Calculated properties

Within HSEsol, BaAl2Se4 (space group Cccm) is found to have a unit cell volume of 786.8 Å³ and a number of formula units Z of 4.

NaLiRe2O8 (space group C2) was studied in DFT-r2SCAN, where its unit cell volume equals 326.6 Å³ and its number of formula units Z equals 2.

Within DFT-r2SCAN, trirutile WV2O6 is found to have a unit cell volume (Z = 2) of 189.3 Å³.

In17ZrSe27 (space group P1) was studied in r2SCAN+rVV10, where its unit cell volume (Z = 1) equals 1169 Å³.

Within rMS-RPBEl, NbRu7 (space group Cmm2) is found to have a unit cell volume (16 atoms) of 223.4 Å³.

elemental gallium (Ga) (space group Pa-3) was studied in DFT-PBEsol, where its unit cell volume (8 atoms) equals 145.3 Å³.

Within DFT-r2SCAN, NaAuCl4 (space group C2/c) is found to have a unit cell volume (24 atoms) of 625.5 Å³ and a volume per atom of 26.06 Å³.

Within DFT-r2SCAN, Cu2O(SeO4) (space group P-1) is found to have a unit cell volume (16 atoms) of 201.8 Å³.